Computed values

When trigonal Ta₂TiC₃ (P-3m1) is calculated with DFT-PBE, the conventional cell volume (Z = 1) is 65.46 Å³.
We ran DFT-PBEsol on tetragonal Ta₂Nb (I4/mmm) and found that its cell volume (Z = 2) is 105.7 Å³ and its volume per atom is 17.62 Å³.
We ran DFT-r2SCAN on cubic CoZrF6 (Fm-3m) and found that its conventional cell volume (Z = 4) is 525.4 Å³ and its volume per atom is 16.42 Å³.
We ran revPBE on cubic SnSi₃Ge₄ (P-43m) and found that its volume of the unit cell is 198.3 Å³ and its number of formula units Z is 1.